Simulation summary

compound & symmetry & functional & total magnetic moment allowing for noncollinear order [μB per formula unit] \\
\hline
Fe3NiSb4 & P63/mmc & r2SCAN, by a search for non-collinear orders & 0.00 \\